Simulation summary

formula & symmetry & case & theory & remark & result \\
\hline
ordered Zn0.5Cd0.5HOF & Pm, #6 & - & SevenNet-0 (machine-learned potential) & - & shear modulus (Hill average) 18.64 GPa; Young's modulus (Hill average) 51.88 GPa; Poisson's ratio (Hill average) 0.392; longitudinal speed of sound in a polycrystal 4.651 km/s; transverse speed of sound in a polycrystal 1.964 km/s; elastic Debye temperature 299.8 K \\
Hf2SnSTeSe4 & P1, #1 & - & r²SCAN+D3(BJ) & doubtful: it relaxed to a cell whose proportions differ from the given one's by over 8% & shear modulus (Hill average) 17.53 GPa; Young's modulus (Hill average) 43.75 GPa; highest zone-centre vibration of the computed cell 293.5 cm⁻¹; energy of mixing from Hf2SnSSe5 and Hf2SnSTe5 in the Cm structure 3.726 meV/atom; Poisson's ratio (Hill average) 0.248 \\
Cu3PS4 & P-43m & - & GAM & - & shear modulus (Hill average) 26.58 GPa; Young's modulus (Hill average) 69.08 GPa; elastic constant C11 85.12 GPa; elastic constant C12 43.52 GPa; elastic constant C44 31.32 GPa \\
CaLaZnCu & P3m1, #156 & - & PET-OMat-S (machine-learned potential) & - & shear modulus (Hill average) 18.54 GPa; Young's modulus (Hill average) 48.68 GPa; elastic constant C11 68.81 GPa; elastic constant C12 31.27 GPa; elastic constant C13 25.73 GPa; elastic constant C33 88.39 GPa \\
OsGaIn & I4mm, #107 & - & PET-OMat-S (machine-learned potential) & - & shear modulus (Hill average) 70.90 GPa; Young's modulus (Hill average) 179.6 GPa; elastic constant C11 222.1 GPa; elastic constant C12 117.5 GPa; elastic constant C13 79.86 GPa; elastic constant C33 174.6 GPa \\
Cu9Zn2Ge & P4/mmm, #123 & - & MACE-MPA-0 (machine-learned potential) & - & shear modulus (Hill average) 39.11 GPa; Young's modulus (Hill average) 105.8 GPa; elastic constant C11 146.4 GPa; elastic constant C12 105.9 GPa; elastic constant C13 109.7 GPa; elastic constant C33 139.0 GPa \\
Au2Cu3 & R-3m & - & EAM (force field) & - & shear modulus (Hill average) 28.81 GPa; Young's modulus (Hill average) 80.78 GPa; elastic constant C11 195.2 GPa; elastic constant C12 119.0 GPa; elastic constant C13 103.6 GPa; elastic constant C33 191.5 GPa \\
YLa2Al2 & Cmmm, #65 & - & PET-MAD-S 1.6 (machine-learned potential) & doubtful: it relaxed to a cell whose proportions differ from the given one's by over 8% & shear modulus (Hill average) 18.26 GPa; Young's modulus (Hill average) 47.71 GPa; Poisson's ratio (Hill average) 0.306; longitudinal speed of sound in a polycrystal 3.715 km/s; transverse speed of sound in a polycrystal 1.963 km/s; elastic Debye temperature 211.5 K \\
Au8Cu & I4/mmm & - & MACE-MPA-0 (machine-learned potential) & - & shear modulus (Hill average) 21.42 GPa; Young's modulus (Hill average) 61.02 GPa; elastic constant C11 164.8 GPa; elastic constant C12 111.0 GPa; elastic constant C13 126.9 GPa; elastic constant C33 151.4 GPa \\
Cs2Rb2KCuAs2 & R-3m, #166 & - & MACE-MPA-0 (machine-learned potential) & - & shear modulus (Hill average) 4.99 GPa; Young's modulus (Hill average) 13.32 GPa; elastic constant C11 25.79 GPa; elastic constant C12 10.91 GPa; elastic constant C13 2.49 GPa; elastic constant C33 37.15 GPa \\
rhombohedral BiAlO3 & - & - & r2SCAN & - & shear modulus (Hill average) 77.54 GPa; Young's modulus (Hill average) 196.2 GPa; elastic constant C11 318.0 GPa; elastic constant C12 115.6 GPa; elastic constant C13 41.93 GPa \\
CdSbSe2I & C2/m, #12 & - & PET-OMAD-S (machine-learned potential) & - & shear modulus (Hill average) 13.84 GPa; Young's modulus (Hill average) 36.26 GPa; Poisson's ratio (Hill average) 0.310; longitudinal speed of sound in a polycrystal 2.852 km/s; transverse speed of sound in a polycrystal 1.497 km/s; elastic Debye temperature 164.3 K \\
Ru7Co & Fm-3m & - & MACE-MPA-0 (machine-learned potential) & - & shear modulus (Hill average) 189.3 GPa; Young's modulus (Hill average) 469.1 GPa; elastic constant C11 476.2 GPa; elastic constant C12 211.4 GPa; elastic constant C44 240.5 GPa; Poisson's ratio (Hill average) 0.239 \\
VPd2Au & R-3m, #166 & - & PET-MAD-S 1.6 (machine-learned potential) & - & shear modulus (Hill average) 40.17 GPa; Young's modulus (Hill average) 110.8 GPa; elastic constant C11 212.0 GPa; elastic constant C12 139.1 GPa; elastic constant C13 108.8 GPa; elastic constant C33 233.1 GPa \\
MgAu3B & Pm-3m, #221 & - & MACE-MPA-0 (machine-learned potential) & - & shear modulus (Hill average) 10.75 GPa; Young's modulus (Hill average) 31.19 GPa; elastic constant C11 172.8 GPa; elastic constant C12 72.45 GPa; elastic constant C44 0.63 GPa; Poisson's ratio (Hill average) 0.451 \\
Li2HgSiTe4 & I-42m & - & PET-OMat-S (machine-learned potential) & - & shear modulus (Hill average) 12.14 GPa; Young's modulus (Hill average) 31.40 GPa; elastic constant C11 39.50 GPa; elastic constant C12 23.20 GPa; elastic constant C13 17.67 GPa; elastic constant C33 33.61 GPa \\
HgZn6S7 & R3m, #160 & - & Stillinger-Weber (force field) & - & shear modulus (Hill average) 22.03 GPa; Young's modulus (Hill average) 60.30 GPa; elastic constant C11 102.9 GPa; elastic constant C12 58.17 GPa; elastic constant C13 62.77 GPa; elastic constant C33 119.1 GPa \\
Ni2Fe2Co3 & R3m, #160 & - & SevenNet-0 (machine-learned potential) & - & shear modulus (Hill average) 55.63 GPa; Young's modulus (Hill average) 150.9 GPa; elastic constant C11 253.3 GPa; elastic constant C12 105.5 GPa; elastic constant C13 124.7 GPa; elastic constant C33 398.4 GPa \\
Mo4NiGaS8 & F-43m, #216 & - & MACE-MPA-0 (machine-learned potential) & - & shear modulus (Hill average) 48.42 GPa; Young's modulus (Hill average) 129.3 GPa; elastic constant C11 184.3 GPa; elastic constant C12 103.8 GPa; elastic constant C44 54.79 GPa; Poisson's ratio (Hill average) 0.335 \\
Nb2Ta2AlGa & P-6m2 & 1 + 1 superlattice & SevenNet-0 (machine-learned potential) & - & shear modulus (Hill average) 24.46 GPa; Young's modulus (Hill average) 69.95 GPa; highest zone-centre vibration of the computed cell 306.9 cm⁻¹; Poisson's ratio (Hill average) 0.430; longitudinal speed of sound in a polycrystal 4.395 km/s; transverse speed of sound in a polycrystal 1.539 km/s \\
LiLaS2 & P-3m1, #164 & - & PBEsol & - & shear modulus (Hill average) 12.13 GPa; Young's modulus (Hill average) 32.88 GPa; elastic constant C11 91.20 GPa; elastic constant C12 30.40 GPa; elastic constant C13 6.86 GPa \\
Ba2AgMg & Amm2, #38 & - & SevenNet-l3i5 (machine-learned potential) & - & shear modulus (Hill average) 7.93 GPa; Young's modulus (Hill average) 17.66 GPa; Poisson's ratio (Hill average) 0.113; longitudinal speed of sound in a polycrystal 2.152 km/s; transverse speed of sound in a polycrystal 1.421 km/s; elastic Debye temperature 132.2 K \\
Au8Mn3Cu & C2/m, #12 & - & SevenNet-0 (machine-learned potential) & - & shear modulus (Hill average) 11.98 GPa; Young's modulus (Hill average) 34.65 GPa; highest zone-centre vibration of the computed cell 188.7 cm⁻¹; Poisson's ratio (Hill average) 0.446; longitudinal speed of sound in a polycrystal 2.870 km/s; transverse speed of sound in a polycrystal 0.893 km/s \\
LaZnHfAs3 & P21/m, #11 & - & PET-MAD-S 1.6 (machine-learned potential) & - & shear modulus (Hill average) 39.10 GPa; Young's modulus (Hill average) 98.60 GPa; Poisson's ratio (Hill average) 0.261; longitudinal speed of sound in a polycrystal 4.065 km/s; transverse speed of sound in a polycrystal 2.312 km/s; elastic Debye temperature 269.1 K \\
TaW2 & P63/mmc & - & EAM (force field) & - & shear modulus (Hill average) 95.91 GPa; Young's modulus (Hill average) 253.3 GPa; elastic constant C11 380.9 GPa; elastic constant C12 165.3 GPa; elastic constant C13 168.3 GPa; elastic constant C33 354.4 GPa \\
Hf4O2N3 & Cm, #8 & - & MACE-MPA-0 (machine-learned potential) & - & shear modulus (Hill average) 89.50 GPa; Young's modulus (Hill average) 226.8 GPa; highest zone-centre vibration of the computed cell 479.6 cm⁻¹; energy of mixing from Hf4O5 and Hf4N5 in the I4/m structure -81.33 meV/atom; Poisson's ratio (Hill average) 0.267; longitudinal speed of sound in a polycrystal 4.936 km/s \\
BeMgSn2As4 & I-42m & - & PBEsol & - & shear modulus (Hill average) 30.02 GPa; Young's modulus (Hill average) 77.03 GPa; elastic constant C11 92.51 GPa; elastic constant C12 44.55 GPa; elastic constant C13 46.47 GPa; elastic constant C33 74.98 GPa \\
MoGeO2 & C2/m & - & rVV10 & - & shear modulus (Hill average) 69.10 GPa; Young's modulus (Hill average) 176.5 GPa; highest zone-centre vibration of the computed cell 551.3 cm⁻¹; Poisson's ratio (Hill average) 0.277; longitudinal speed of sound in a polycrystal 5.808 km/s; transverse speed of sound in a polycrystal 3.226 km/s \\
NbOFBr2 & C2, #5 & - & SevenNet-l3i5+D3(BJ) (machine-learned potential) & - & shear modulus (Hill average) 7.59 GPa; Young's modulus (Hill average) 19.74 GPa; Poisson's ratio (Hill average) 0.300 \\
Ga2Al4Sb3As3 & Cm, #8 & - & MACE-MPA-0 (machine-learned potential) & - & shear modulus (Hill average) 26.81 GPa; Young's modulus (Hill average) 69.45 GPa; Poisson's ratio (Hill average) 0.295; Vickers hardness (empirical estimate) 4.049 GPa; longitudinal speed of sound in a polycrystal 4.605 km/s; transverse speed of sound in a polycrystal 2.483 km/s \\
Ba2Cd3Ag & R-3m, #166 & - & SevenNet-l3i5 (machine-learned potential) & - & shear modulus (Hill average) 7.75 GPa; Young's modulus (Hill average) 21.12 GPa; elastic constant C11 37.29 GPa; elastic constant C12 23.95 GPa; elastic constant C13 20.89 GPa; elastic constant C33 28.19 GPa \\
Re2Ir3Zn & P4/mmm & - & MACE-MPA-0 (machine-learned potential) & - & shear modulus (Hill average) 155.9 GPa; Young's modulus (Hill average) 394.4 GPa; elastic constant C11 600.9 GPa; elastic constant C12 122.4 GPa; elastic constant C13 191.6 GPa; elastic constant C33 352.6 GPa \\